Simulation summary

r2SCAN gives tetragonal Cu2La2O2SSe in P4mm a conventional cell volume of 140.0 Å³, a number of atoms in the cell of 8 and a volume per atom of 17.51 Å³.